Sc8MgZr2 (space group C2/m, No. 12) | r2SCAN meta-GGA | nearest neighbours (Sc–Zr): 3.15 Å | nearest neighbours (Sc–Sc): 3.19 Å | nearest neighbours (Sc–Mg): 3.29 Å
Ta2CuAl5 (space group P4/mmm, No. 123) | DFT (PBEsol) | lowest optical phonon at the zone centre (negative if imaginary): 38.83 cm⁻¹